First-principles data

Formula, Space group, Functional, Result
Li3Y2InF12, No. 15, QSGW with the vertex, vertex-corrected QSGW band gap 11.69 eV
chromatite (calcium chromate(VI)), -, QSGW with the vertex, vertex-corrected QSGW band gap 5.19 eV; minimum direct band gap from QSGW with vertex corrections 5.19 eV